First-principles data

DFT-r2SCAN run on MgNiSn2 in Cmcm finished: permittivity at 633 nm (ε1) = -6.9, permittivity at 633 nm (ε2) = 25
DFT-r2SCAN run on BaCa2MgAu4 in #166 finished: volume = 25.5 Å³ per atom
DFT-r2SCAN run on Sr2Cu5Ge3 in #72 finished: states at the Fermi level = 0.36 per eV per atom
DFT-r2SCAN run on RbScS2 in #166 finished: electrons per atom (filled shells, Rb 4p) = 6.0, band centre from the valence band top (filled shells, Rb 4p) = -10.69 eV, electrons per atom (filled shells, Sc 3d) = 1.6, electrons per atom (filled shells, S 3p) = 5.0, band centre from the valence band top (filled shells, S 3p) = -1.78 eV
DFT-r2SCAN run on CsSrH2F in P4/mmm finished: lowest optical phonon at the zone centre (negative if imaginary) = 44.72 cm⁻¹, mean electronic relative permittivity = 2.742, long-wavelength refractive index (mean over directions) = 1.656, birefringence (extraordinary less ordinary index) = -0.012
DFT-r2SCAN run on YPd4In8 in #139 finished: calculated band gap = 0.00 eV
r2SCAN+rVV10 run on 2D heterostructure PtSe2/InSe finished: binding energy = 12.91 meV/Å², spacing = 3.467 Å, interface dipole = 0.02 eV
r2SCAN+rVV10 run on K2PdVSe4 in Fddd finished: mean Bader basin volume (K) = 21.9 Å³, mean Bader basin volume (Pd) = 21.9 Å³, mean Bader basin volume (V) = 10.8 Å³, mean Bader basin volume (Se) = 34.3 Å³
DFT-r2SCAN run on Sr2CaAu6 in #191 finished: electrons per atom (filled shells, Au 5d) = 9.8, band centre from the Fermi level (filled shells, Au 5d) = -4.43 eV
DFT-r2SCAN run on Ir4Zn5Ga in #12 finished: energy of formation = -0.26 eV per atom
DFT (LDA) run on Sr3Ca5N4F4 in Cm finished: volume = 15.8 Å³ per atom
DFT-HSE06 run on UICl2 in Cmcm finished: calculated least direct gap = 2.24 eV
DFT-HSE06 run on Ge3Cl2Br4 in #164 finished: calculated band gap = 3.07 eV
DFT-r2SCAN run on YAlO3 in #63 finished: energy above hull = 76 meV/atom, cohesive energy = 6.81 eV/atom, density = 4.25 g/cm³ [measured: YAlO3 (perovskite, Pnma): density = 5.35 g/cm³ (from unit-cell volume)]
DFT-r2SCAN run on RhPd2Sn4 in C2/m finished: permittivity at 633 nm (ε1) = -3.5, permittivity at 633 nm (ε2) = 19
r2SCAN+rVV10 shifted to the HSE06 gap run on Sr3S2Cl2 in #12 finished: refractive index at long wavelengths = 1.82, electronic permittivity = 3.31, refractive index at 589 nm = 1.86, birefringence at long wavelengths = 0.051, birefringence at 589 nm = 0.060, Abbe number = 25